{"formula": "SO2Cl2", "sg": "Fdd2", "xc": "r²SCAN+D4", "lattice energy [kJ/mol]": 44.5}
{"formula": "SbAsI3Br3", "sg": "R3", "xc": "r²SCAN+rVV10", "average volume per atom [A^3/atom]": 37.3}
{"formula": "pyrochlore La2Zr2O7", "xc": "DFT (PBEsol)", "remark": "doubtful", "hole eff. mass (directional harmonic avg.) [mₑ]": 0.797}
{"formula": "Li3Fe2V3O8", "sg": "P-1", "xc": "r²SCAN+U", "calculated smallest valence-to-conduction band separation at the same k-point [eV]": 1.15}
{"formula": "PbCdSSe", "sg": "R3m", "case": "(11-20) surface, 4.2-Å-thick slab", "xc": "r2SCAN meta-GGA", "remark": "doubtful: it includes the strain energy of another functional's geometry", "surface formation energy [J/m²]": 0.30}
{"formula": "HfAsI", "sg": "Pmmn", "xc": "HSE06+D3", "calculated band-gap energy [eV]": 0.05}
{"formula": "rhombohedral In2O3", "xc": "DFT-LDA", "static εr": 12.2}
{"formula": "PbFeF7", "sg": "P21", "case": "transition: Néel", "xc": "PBE force theorem, mean field", "mean-field T_N from force-theorem exchange parameters [K]": 168}
{"formula": "HfTaNbN3", "sg": "Imm2", "case": "uniaxially strained by +3.6% along [001], zero transverse strain", "xc": "PET-OMat-S (machine-learned potential)", "E_strain [meV/atom]": 16.56, "applied uniaxial stress (σ > 0 for tension) [GPa]": 12.41}
{"formula": "half-Heusler LiZnN", "xc": "DFT (PBEsol)", "lowest optical phonon frequency at Γ (imaginary shown as negative) [cm⁻¹]": 340.6, "birefringence Δn (ne − no)": 0.000}
{"formula": "ZnCN2", "sg": "I-42d", "xc": "r²SCAN+D4", "calculated smallest valence-to-conduction band separation at the same k-point [eV]": 4.29}
{"formula": "Pb3ScAl3O6(PO4)2", "sg": "P321", "xc": "DD-r²SCANH with spin-orbit coupling", "calculated band-gap energy [eV]": 5.77}